DFT (r2SCAN) gives the vanadium nitride V₄N₅ (space group I4/m, no. 87) a ΔHf of -1.12 eV/atom.
r2SCAN+SOC gives an arsenic-on-silicon substitution in yttrium platinum silicide Y₂PtSi₃ (space group P6/mmm, no. 191) (substitution level 1/12) a D(E) averaged from about 0.4 eV below to about 0.4 eV above EF of 0.298 states/eV per atom.
r2SCAN+rVV10 predicts that a hexagonal WN (0001)/orthorhombic Ca₂SnO₄ (010) stack has a shortest interfacial contact distance of 1.71 angstrom and an interfacial dipole of 0.94 eV.
DFT (r2SCAN) gives Zr₆C₄P (space group Cmcm, no. 63) an average interband ε₂ between 800 and 2500 nm of 29.
r2SCAN+rVV10 predicts that FrSb₂Te₄ (space group P-1, no. 2) has a centre of gravity of the occupied Te 5p states with respect to the top of the valence band of -2.23 eV.
r2SCAN+D3(BJ) predicts that ScSI (space group R-3m, no. 166) has a CBM effective mass of 2.14 m_0.
vdW-DF-C09 gives Cd₂Zn₃SeSTe₃ (space group Cm, no. 8) (Cm-type order, 56% pairs of dissimilar atoms) (remark: doubtful: it includes the strain energy of another functional's geometry) a ΔE relative to the Cm ordered structure (67% unlike pairs) of 0.445 meV per atom.
r2SCAN+rVV10 shifted to the HSE06 gap predicts that C₁₂H₁₀ClF₃O₃ (space group P-1, no. 2) has a n(0) of 1.70, an electronic dielectric constant of 2.88, a real refractive index (589 nm) of 1.75, an optical birefringence (λ → ∞) of 0.298, a double refraction for 589 nm light of 0.366 and an Abbe no. of 18.